Computed values

## CsFeF6 in R-3
HSE06 results
net magnetic moment: 0.38 μB per atom